Computed values

With r²SCAN+rVV10 with HSE06 band edges, we obtain for Pb(111)/calcite-structured MgCO3(10−14) an electron barrier of 2.49 eV.
Calculations on LiMnP2S6 (C2) with r²SCAN+rVV10 yield an energy above hull of 9 meV/atom, a cohesive energy of 3.74 eV/atom and a density of 2.64 g/cm³.
Calculations on MoMnGa (I4mm) with r²SCAN yield a mean Bader charge (Mo) of -0.03 e, a mean Bader charge (Mn) of 0.25 e and a mean Bader charge (Ga) of -0.22 e.
With TASK, we obtain for Na3TaSe4 (I-42m) (remark: doubtful) an electron effective mass of 1.92 m_e.
Calculations on Bi3GaS3Te3 (Pm) with rev-vdW-DF2 yield a hole mass (harmonic mean over directions) of 0.608 m_e.
Calculations on Mo on W's site in W2MoSe6 (P-6m2) (in the growth that favours it most) with r²SCAN+rVV10 with HSE06 band edges yield a formation energy with Fermi level in mid gap of -0.04 eV.
Calculations on Hf6C (P-31m) with r²SCAN yield a mean Bader charge (Hf) of 0.39 e and a mean Bader charge (C) of -2.35 e.
With r²SCAN, we obtain for CaAg2 (P6/mmm) a field gradient Vzz (Ca) of -0.22 ×10²¹ V/m², a field gradient's asymmetry (Ca) of 0.00, a quadrupole coupling size (Ca) of 0.221 MHz, a highest NQR line (Ca) of 0.047 MHz, a field gradient Vzz (Ag) of 7.31 ×10²¹ V/m² and a field gradient's asymmetry (Ag) of 0.00.
Calculations on the (131) surface of La6Ir3Au2 (C2/m) (ending in 3 La over Ir3Au2) with r²SCAN yield a tensile surface stress averaged over directions of 0.7 N/m.
With r²SCAN, we obtain for SrPd4Ag (F-43m) a shear modulus of 33.6 GPa, a Young's modulus of 91.3 GPa, a Poisson ratio of 0.36, a density of 9.32 g/cm³, a hydrostatic bulk modulus of 108 GPa and a universal anisotropy index of 0.09.
Calculations on SbS2 (C2/m) (-1.5% (001) biaxial strain) with GW (G₀W₀@r²SCAN) yield a computed smallest direct gap of 2.124 eV.
Calculations on La3BiSe6 (Pnnm) with a fit to the RPA's screening (on r²SCAN's bands) yield an inverse range of the screening of 1.24 Å⁻¹.
Calculations on LiZrRhPb (F-43m) with optB88-vdW yield a shear modulus (Hill average) of 47.97 GPa, a Young's modulus (Hill average) of 125.8 GPa, an elastic constant C11 of 154.4 GPa, an elastic constant C12 of 89.28 GPa and an elastic constant C44 of 62.17 GPa.
Calculations on NiFe5O8 (C2/m) with r²SCAN+U yield an electron mass (along b) of 1.1 m_e, an electron mass (at 2° from c) of 3.8 m_e and an electron mass (at 2° from the normal to the bc plane) of 18 m_e.
Calculations on a-Si0.73Al0.27O1.333N0.354 with r²SCAN+rVV10 (remark: a learned potential made the glass) yield a mean Born charge (Al) of 2.70 e, a mean Born charge (N) of -2.07 e, a mean Born charge (O) of -1.75 e and a mean Born charge (Si) of 3.20 e.
Calculations on a Ta antisite on the Y site (Ta_Y) in M-yttrium orthotantalate with HSE yield a transition level above valence band (+2/+1) of 3.89 eV and a transition level below conduction band (+2/+1) of 1.83 eV.